Calculated properties

r²SCAN gives elpasolite K₂LiInF₆ a unit cell volume of 553.2 Å³ and a number of atoms in the cell of 40.
r2SCAN+U predicts that YCuO₂ [I4/mmm] has a volume of the unit cell (32 atoms) of 510.1 Å³ and a volume per atom of 15.94 Å³.
HSE predicts that MgCdHg₂Se₄ [R3m] has a unit-cell volume (hexagonal axes) of 686.5 Å³ and a number of atoms in the cell of 24.
GGA-PBEsol predicts that Zn₂InSc₃O₈ [R-3m] has a conventional cell volume (hexagonal axes) of 502.5 Å³, a number of atoms in the cell of 42 and a volume per atom of 11.96 Å³.
MACE-MPA-0 (machine-learned potential) gives HfPdAgAl [P4₂/mmc] a volume of the conventional unit cell (8 atoms) of 137.8 Å³ and a volume per atom of 17.23 Å³.
r²SCAN gives KIF2 [P4/mmm] a unit cell volume (Z = 1) of 99.84 Å³ and a volume per atom of 24.96 Å³.
HSE gives MgAgZn₂ [P4/mmm] a cell volume V of 67.26 Å³ and a number of formula units Z of 1.
r2SCAN+rVV10 predicts that tetragonal perovskite PbTiO₃ has a cell volume V of 63.25 Å³ and a number of atoms in the cell of 5.
MS2 predicts that Pd(IO3)2 [Pbca] has a conventional cell volume (Z = 4) of 564.1 Å³.
HSE predicts that CsKI2O6 [Pm] has a cell volume (10 atoms) of 195.5 Å³ and a volume per atom of 19.55 Å³.
rev-vdW-DF2 predicts that K₂Y₂S₃ [R-3m] has a cell volume V (hexagonal axes, Z = 3) of 595.1 Å³.
GGA-PBEsol gives CeSeH [P6₃/mmc] a volume of the conventional unit cell (6 atoms) of 105.0 Å³.